DFT results

Q: What does DFT-r2SCAN give for α-PbO2-type GeO$_{2}$?
A: The net magnetic moment per f.u. is 0.00 μ_B.

Task: estimate the DFT-r2SCAN result for Ni$_{2}$AlSi (space group P2$_{1}$).
Answer: total spin moment 0.00 μB/formula unit

Task: estimate the DFT-PBE result for KLiPt3 (space group P-6m2).
Answer: magnetic moment 0.62 μB per formula unit

Task: estimate the DFT-PBE result for Co$_{2}$TiGa (space group Fm$\bar{3}$m).
Answer: total spin moment 1.01 μB/formula unit

Q: What does r2SCAN+rVV10 give for Tl2O (space group R-3m)?
A: The total magnetic moment is 0.00 μB/formula unit.

Task: estimate the DFT-PBE result for CoCd$_{8}$In$_{3}$ (space group P6$_{3}$mc).
Answer: magnetic moment per formula unit 0.10 μB

Q: What does DFT-r2SCAN give for Sr3Bi2Mn2O9 (space group Imm2) (remark: the magnetic order is undecided)?
A: The total magnetic moment is 7.47 μB/formula unit.

Task: estimate the PBE+U result for SrCo$_{3}$Ir$_{4}$O$_{12}$ (space group Im$\bar{3}$) (remark: another spin order may be lower).
Answer: net magnetic moment per f.u. 5.10 μ_B

Task: estimate the DFT-r2SCAN result for Nb2Zn5Al (space group P4/mmm).
Answer: magnetic moment 0.00 μB per formula unit

Q: What does SCAN+rVV10 give for NbWV$_{2}$S$_{5}$Te$_{3}$ (space group Pm) (remark: another spin order may be lower)?
A: The net magnetic moment is 2.93 μB per formula unit.

Task: estimate the r2SCAN+rVV10 result for LiBaI$_{3}$ (space group Cmcm).
Answer: magnetic moment per formula unit 0.00 μB

Task: estimate the r2SCAN+U result for calcite-type VBO$_{3}$.
Answer: magnetic moment 2.0 μB/formula unit

Task: estimate the DFT-PBEsol result for α-NiMoO$_{4}$.
Answer: magnetic moment per formula unit 2.00 μB

Q: What does r2SCAN+rVV10 give for CsOH·2H$_{2}$O (space group P4mm)?
A: The total magnetic moment is 0.00 μB/formula unit.

Q: What does PBE+U give for CaNiV$_{3}$O$_{8}$ (space group R$\bar{3}$m) (remark: another spin order may be lower)?
A: The magnetic moment is 5.00 μB per formula unit.

Task: estimate the DFT-r2SCAN result for Ta3Mo5C4N4 (space group Pmm2).
Answer: total magnetic moment 0.00 μB/formula unit

Task: estimate the r2SCAN+U result for Ca3ZnFe12Ti16O48 (space group Cm) (remark: the magnetic order is undecided).
Answer: magnetic moment per formula unit 48.0 μB

Q: What does DFT-r2SCAN give for AgTiSnS$_{4}$ (space group Imma)?
A: The total magnetic moment is 0.00 μB per formula unit.

Task: estimate the DFT-r2SCAN result for Ti$_{5}$HgB$_{8}$ (space group Pmmm).
Answer: magnetic moment 0.00 μB/formula unit

Task: estimate the r2SCAN+U result for FeTiO3 (space group Cc).
Answer: total spin moment 0.00 μB per formula unit

Q: What does DFT-r2SCAN give for L21 Co$_{2}$FeGa?
A: The net magnetic moment is 5.2 μB per formula unit.

Q: What does r2SCAN+rVV10 give for Ag$_{5}$Br$_{8}$ (space group C2/m)?
A: The magnetic moment is 0.00 μB/formula unit.

Task: estimate the HSEsol result for CrHf$_{4}$NbN$_{6}$ (space group P$\bar{3}$m1) (remark: another spin order may be lower).
Answer: net moment 2.00 μB/formula unit

Q: What does r2SCAN+D4 give for ScGaTe3 (space group P3m1)?
A: The magnetic moment per formula unit is 0.00 μB.

Q: What does DFT-r2SCAN give for CsPt$_{2}$P$_{2}$ (space group C2/m)?
A: The magnetic moment is 0.00 μB/formula unit.

Q: What does DFT-r2SCAN give for Fe$_{4}$Pd$_{5}$ (space group I4/mmm)?
A: The net magnetic moment is 14.41 μB per formula unit.

Task: estimate the MS-PBEl result for GdSnO (space group P4/nmm) (remark: other calculations of this phase find no net moment).
Answer: magnetic moment per formula unit 7.00 μB

Q: What does DFT-r2SCAN give for CaY3H6 (space group R-3m)?
A: The total magnetic moment per formula unit is 0.36 μB.

Q: What does r2SCAN+U give for WO$_{3}$ (space group Pbcn)?
A: The magnetic moment is 0.00 μB per formula unit.

Q: What does r2SCAN+rVV10 give for LaCBr (space group C2/m)?
A: The net magnetic moment is 0.00 μB/formula unit.

Task: estimate the DFT-r2SCAN result for Hf$_{5}$CuPb$_{3}$ (space group P6$_{3}$/mcm).
Answer: magnetic moment 0.00 μB/formula unit

Q: What does r2SCAN+rVV10 give for CeAsH (space group P6$_{3}$/mmc)?
A: The net magnetic moment is 0.00 μB/formula unit.